{"formula": "Au(AsF6)F2", "sg": "P-1", "case": "anion: F", "xc": "r²SCAN+D4", "hydrolysis reaction energy ΔE for HF generation [eV per H₂O]": -0.39}